Computed values

| crystal | space group | theory | electrons per atom (filled shells, Bi 6p) | band centre from the valence band top (filled shells, Bi 6p) [eV] | electrons per atom (filled shells, O 2p) | band centre from the valence band top (filled shells, O 2p) [eV] |
|---|---|---|---|---|---|---|
| TlRa2BiO6 | #87 | r2SCAN | 1.2 | -3.64 | 5.1 | -1.40 |